First-principles data

monoclinic cesium hydrogen sulfate | r2SCAN | enthalpy of formation -1.67 eV atom⁻¹; vs experimental value: formation enthalpy -274 kcal/mol (298 K)
ordered Ge₂.₅Si₀.₅N₄ (R3̄m, rhombohedral) | r2SCAN (remark: doubtful: two programs disagree under PBEsol) | enthalpy of formation -0.23 eV atom⁻¹
Tl₂BaBe₂F₈ (R3̄m, rhombohedral) | r2SCAN+rVV10 | enthalpy of formation -3.26 eV atom⁻¹
Ti₂NbV₃N₆ (R3, rhombohedral) | vdW-DF-cx (remark: doubtful: it includes the strain energy of another functional's geometry) | enthalpy of formation -1.36 eV atom⁻¹
La2Ru2Zn3 (C2/m) | r2SCAN | enthalpy of formation -0.32 eV atom⁻¹
siliceous ferrierite (silica) (Immm, orthorhombic) | r2SCAN | enthalpy of formation -3.00 eV atom⁻¹; vs experimental value: SiO2 (low-temperature quartz, P3121): formation enthalpy -3.149 eV/atom (298 K)
CaAu₆In (Pm3̄, cubic) | r2SCAN | enthalpy of formation -0.32 eV atom⁻¹
LaRhZn (P-62m) | r2SCAN | enthalpy of formation -0.68 eV atom⁻¹
SrPrMgRuO₆ (Pc, monoclinic) | r2SCAN+rVV10 | enthalpy of formation -2.73 eV atom⁻¹
SrScCuTe3 (P21/m) | PET-OMAD-S (machine-learned potential) | enthalpy of formation -1.12 eV atom⁻¹
KZrS₂F (P2₁/m, monoclinic) | r2SCAN | enthalpy of formation -2.39 eV atom⁻¹
D022 VNi₃ | BEEF-vdW (remark: doubtful: it includes the strain energy of another functional's geometry) | enthalpy of formation -0.21 eV atom⁻¹
Hf₂ZrTe₃S₂Se (Cm, monoclinic) | optB88-vdW | enthalpy of formation -1.31 eV atom⁻¹
Cd₂SrWO₆ (C2/m, monoclinic) | r2SCAN | enthalpy of formation -2.08 eV atom⁻¹
AgGa2AsSe2 (I-4m2) | HSE06 | enthalpy of formation -0.52 eV atom⁻¹
La₆Ru₂Ag (C2/m, monoclinic) | r2SCAN | enthalpy of formation -0.28 eV atom⁻¹